Calculated properties

CuFeF6 (#225) was studied in r²SCAN+U, where its effective density of valence states at 300 K equals 2.8e+20 per cm³, its distance to the next valence band of its spin equals 0.00 eV and its distance to the valence top of the other spin equals 0.29 eV.
YCrSnO6 (#9) was studied in r²SCAN+U, where its effective density of valence states at 300 K equals 1.6e+20 per cm³, its distance to the next valence band of its spin equals 0.01 eV and its distance to the valence top of the other spin equals 0.40 eV.
Within r²SCAN, MnRh5Se8 (#216) is found to have an effective density of valence states at 300 K of 1.1e+20 per cm³, a distance to the next valence band of its spin of 0.00 eV and a distance to the valence top of the other spin of 0.03 eV.
Within r²SCAN+rVV10, C26H18Br2Cl2CuN4O6S2 (#2) is found to have an effective density of valence states at 300 K of 3.3e+20 per cm³, a distance to the next valence band of its spin of 0.13 eV and a distance to the valence top of the other spin of 0.03 eV.
RbKReF6 (#163) was studied in r²SCAN, where its effective density of valence states at 300 K equals 1.8e+21 per cm³ and its distance to the next valence band of its spin equals 0.00 eV.
Li2CrVO4 (P2/m) was studied in r²SCAN+U, where its effective density of valence states at 300 K equals 9e+19 per cm³, its distance to the next valence band of its spin equals 0.19 eV and its distance to the valence top of the other spin equals 0.72 eV.
tungsten dioxide (#225) was studied in r²SCAN+U, where its effective density of valence states at 300 K equals 1.2e+20 per cm³, its distance to the next valence band of its spin equals 0.94 eV and its distance to the valence top of the other spin equals 1.35 eV.
Eu3Gd(PO4)4 (#8) was studied in r²SCAN, where its effective density of valence states at 300 K equals 7.6e+20 per cm³, its distance to the next valence band of its spin equals 0.01 eV and its distance to the valence top of the other spin equals 0.21 eV.
Within r²SCAN, Ba2SrReO6 (#148) is found to have an effective density of valence states at 300 K of 5.5e+20 per cm³, a distance to the next valence band of its spin of 2.58 eV and a distance to the valence top of the other spin of 2.58 eV.
Within r²SCAN, Li3PaPu3S8 (#166) is found to have an effective density of valence states at 300 K of 3.1e+20 per cm³, a distance to the next valence band of its spin of 0.58 eV and a distance to the valence top of the other spin of 2.31 eV.
MgNiMn3O8 (R-3m) was studied in r²SCAN+U, where its effective density of valence states at 300 K equals 2e+20 per cm³, its distance to the next valence band of its spin equals 0.44 eV and its distance to the valence top of the other spin equals 0.29 eV.
Y3CrS6 (Pnnm) was studied in r²SCAN, where its effective density of valence states at 300 K equals 1.4e+19 per cm³, its distance to the next valence band of its spin equals 0.00 eV and its distance to the valence top of the other spin equals 0.03 eV.